Computed values

L12 CoPt₃ by r2SCAN -> unit cell volume 58.00 Å³, number of atoms in the cell 4, volume per atom 14.50 Å³
Fe₅Pb (P3̄m1) by r2SCAN -> unit cell volume 82.99 Å³, number of atoms in the cell 6
TaWMo₂Se₈ (Pmm2) by GFN1-xTB (tight binding) -> unit cell volume (Z = 1) 228.8 Å³, volume per atom 19.07 Å³
InCl (Cmcm) by PET-MAD-S 1.6 (machine-learned potential) -> unit cell volume (Z = 4) 233.6 Å³
ZrNbSi2 (Pmmm) by PET-OMAD-S (machine-learned potential) -> unit cell volume (4 atoms) 65.81 Å³
ZrI3 (P-62c) by r2SCAN+D4 -> unit cell volume (16 atoms) 606.6 Å³
La₃CuHfSe₇ (P6₃) by PBEsol (remark: doubtful: it relaxed to a cell whose proportions differ from the given one's by over 8%) -> unit cell volume (Z = 2) 609.1 Å³
HfTaTe (P4/nmm) by rVV10 -> unit cell volume 142.1 Å³, number of atoms in the cell 6, volume per atom 23.69 Å³